Task: estimate the DFT (PBEsol) result for O4WZn (Pnc2).
Answer: total energy with respect to the P2/c-ordered phase 60.54 meV per atom